DFT-r2SCAN predicts that NbTiZr (C2/m, no. 12) has an intraband plasma frequency of 3.43 eV, a root mean square (RMS) electron velocity on the Fermi surface of 2.77 ×10⁵ m/s, an interconnect figure of merit ρλ of 12.6 ×10⁻¹⁶ Ω m², a ħω_p,min of 2.73 eV, a max. plasma freq. of 4.16 eV and a ρ0λ along the best axis of 8.86 ×10⁻¹⁶ Ω m².
DFT-r2SCAN gives ErTc2 (P63/mmc) (remark: 4f levels left out) a theoretical band gap of 0.00 eV.
DFT-r2SCAN predicts that Eu2(CN2)Cl2 (C2/m) has a 5d-projected electron count per Eu site in the occupied bands of 0.9, a mean energy of the filled europium 5d states measured from the valence band edge of -6.14 eV, a 4f-projected electron count per Eu site in the occupied bands of 7.0, a mean energy of the filled europium 4f states measured from the valence band edge of -0.19 eV, a 2p-projected electron count per C site in the occupied bands of 1.9 and a mean energy of the filled carbon 2p states measured from the valence band edge of -7.73 eV.
DFT-r2SCAN gives TiTaWMo (F-43m) a bulk modulus of 218 GPa.